DFT results

W2Rh3Co3 in Amm2; TPSS; volume of the unit cell (Z = 2): 204.9 Å³
MgZnSe$_2$ in P$\bar{4}$m2; MS0; volume of the unit cell: 98.79 Å³; number of formula units Z: 1
In$_2$TeS in Ama2; LDA; volume of the unit cell: 854.5 Å³; number of formula units Z: 8; volume per atom: 26.70 Å³
Ag$_4$Sn in R$\bar{3}$m; r²SCAN+rVV10; volume of the unit cell (hexagonal axes): 272.7 Å³; number of formula units Z: 3; volume per atom: 18.18 Å³